DFT results

[r2SCAN] Mn3C (space group Pnma): pressure derivative of the highest mode frequency = 5.0 cm-1/GPa, Grüneisen parameter of the highest-frequency mode = 0.97, minimum mode Grüneisen parameter γ_min (ω ≥ 50 cm-1) = 0.19, bulk modulus = 112 GPa
[PET-MAD-S 1.6 (machine-learned potential)] Ca2Cu3Si (space group R-3m): bulk modulus = 73 GPa
[r2SCAN+rVV10] Al (111) [Fm-3m]/YPd3 (111) [Pm-3m] interface, fit 2: interface separation energy = 3.56 J m⁻², minimum atom–atom distance between film and substrate = 2.54 angstrom, contact potential difference = 0.0129 eV
[r2SCAN] La3Co2Zn3 (space group Cmcm): E_f = -0.16 eV per atom
[vdW-DF-cx] Ti3Fe2Ga (space group P4/mmm): electronic DOS in a window of about ±0.2 eV centered on the Fermi energy = 0.667 states/eV per atom
[r2SCAN] Ba3Zn2Sn7 (space group Cmmm): wavelength of the dip in reflectivity = 440 nm, reflectivity at the dip wavelength = 53 %
[r2SCAN] LaMnN2 (space group Pmmn): μ_0M_s = 0.00 T, magnetic energy difference ΔE = E_other − EFM (lowest-energy other order) = -192.1 meV per magnetic atom
[SevenNet-0 (machine-learned potential)] Ti4AuInC2 (space group P-6m2) (remark: without LO-TO splitting): highest phonon wavenumber at q = 0 (without LO–TO splitting) = 499 1/cm
[MEAM (force field)] Co7Al (space group Fm-3m), uniaxial strain ∥ [001]: -1.5%: min. optical phonon freq. at Γ (imag. as negative) = -82.02 1/cm
[r2SCAN] SrMo2SnAs6 (space group P-3m1): theoretical density = 6.29 g cm⁻³, formation energy ΔEcp relative to the most competing phases = 295 meV/atom, cohesive energy of the solid = 3.52 eV per atom, density of states at the Fermi level = 0.36 per eV per atom
[r2SCAN+rVV10 shifted to the HSE06 gap] CdC5ONH5Cl2 (space group C2/c): long-wavelength refractive index = 1.79, electronic dielectric constant = 3.19, optical constant n at 589 nm = 1.83, zero-frequency electronic birefringence Δn(0) = 0.273, Δn at 589 nm = 0.312, Abbe number Vd = 27
[r2SCAN] Ce3GeO8 (space group I-42m): closest Ge–O contact distance = 1.79 angstrom, closest Ce–O contact distance = 2.20 angstrom
[r2SCAN+rVV10] ordered Sr0.5Ca0.5Se0.5S0.5 (space group R3m), (10-17) facet, outermost layer half a layer of Se, subsurface Ca, from the bulk band edges: surface ionisation energy = 5.29 eV
[r2SCAN] ordered Hf1.5Zr1.5Co2Si3 (space group Amm2), Co-site Fe (site 2 of 2), sublattice concentration 1/12: electronic DOS in a window of about ±0.4 eV centered on the Fermi energy = 0.701 states/eV per atom
[r2SCAN] La3BC2Br2 (space group Pnma): lightness (L*) = 52, redness (a*) = -4, b* (CIELAB color) = -1, chroma C* = 4
[r2SCAN] Ni8OSe15 (space group P1): bulk modulus = 76 GPa
[HSE06] PaBr5 (space group P21/c): calculated Eg = 3.07 eV
[r2SCAN+rVV10] LaOBr (001) [P4/nmm]/BaTiO3 (100) [P4mm] interface: interface separation energy = 0.494 J m⁻², minimum atom–atom distance between film and substrate = 2.87 angstrom, potential step due to the interface dipole = -0.941 eV
[r2SCAN] Mn5Co (space group P4/mmm): imaginary part of the dielectric constant due to interband transitions at 0.5 eV = 40, imaginary part of the dielectric constant due to interband transitions at 0.75 eV = 34, imaginary part of the dielectric constant due to interband transitions at 1 eV = 27, imaginary part of the dielectric constant due to interband transitions at 1.25 eV = 18, imaginary part of the dielectric constant due to interband transitions at 1.5 eV = 15, imaginary part of the dielectric constant due to interband transitions at 2 eV = 17
[r2SCAN+rVV10] C4H9NaO7 (space group P-1): elastic constant C11 = 37.0 GPa, elastic constant C12 = 11.0 GPa, elastic constant C13 = 27.0 GPa, elastic constant C22 = 27.7 GPa, elastic constant C23 = 15.8 GPa, elastic constant C33 = 74.4 GPa
[PET-OMat-S (machine-learned potential)] ordered Hg0.75Zn0.25S0.25Te0.75 (space group R3m), Zn-site Li, sublattice concentration 1/4: substitution energy E_sub = -0.61 eV
[HSEsol] BaCaMgTe3 (space group Cmcm), +1.5% equibiaxial strain in (100): calculated Eg = 2.26 eV
[MACE-MPA-0 (machine-learned potential)] ScHfN2 (space group P63/mmc): E_f = -1.91 eV per atom
[r2SCAN+rVV10] vacancy-ordered double perovskite Rb2PtI6: elastic constant C11 = 22.4 GPa, elastic constant C12 = 13.0 GPa, elastic constant C44 = 10.6 GPa